Simulation summary

* Ga2GeTe [Pmn21]: r2SCAN relative energy vs. I-42d ordering 41.08 meV/atom